Calculated properties

Within r²SCAN, hexagonal V₄GaC₂Sb in P6̄m2 is found to have a density of states at the Fermi level with spin-orbit coupling of 0.53 per eV per atom.